Calculated properties

crystal; functional; out-of-plane interlayer stiffness [GPa/nm]; interlayer sliding stiffness [GPa/nm]; interlayer gap d_gap (nucleus to nucleus) [Å]
TaPtTe5 (2L); r²SCAN+rVV10; 51.7; 10.0; 2.36
bilayer Nb2PdSe6; r²SCAN+rVV10; 62.7; 22.1; 2.36
AcAgP2Se6 (2L); r²SCAN+rVV10; 45.4; 18.7; 3.10
CoSe (2L); r²SCAN+rVV10; 77.7; 26.4; 2.561